Computed values

At the PBEsol level, Ba3GeO (I4/mcm, tetragonal) shows a cell volume V of 599.4 Å³, a number of atoms in the cell of 20 and a volume per atom of 29.97 Å³.